Q: What does r²SCAN give for GaNb3(PO4)6 [R3, #146] (at a temperature of 300 K)?
A: The heat capacity at constant volume (C_v) is 1.91 MJ/(m³ K).

Task: estimate the r²SCAN+U result for iron orthosilicate (Fe2SiO4) [R-3, #148] (at a temperature of 300 K).
Answer: heat capacity at constant volume (C_v) 2.97 MJ/(m³ K)

Q: What does r²SCAN give for barytocalcite barium calcium carbonate (at a temperature of 300 K)?
A: The heat capacity at constant volume (C_v) is 2.02 MJ/(m³ K).

Q: What does r²SCAN+rVV10 give for platinum(IV) sulfate (Pt(SO4)2) [C2/m, #12] (at a temperature of 600 K)?
A: The heat capacity at constant volume (C_v) is 2.75 MJ/(m³ K).

Q: What does r²SCAN give for VSbO5 [C2/c] (at 300 K)?
A: The heat capacity at constant volume (C_v) is 2.06 MJ/(m³ K) and the third-order force as a percentage of the second-order force for classical thermal displacements is 15.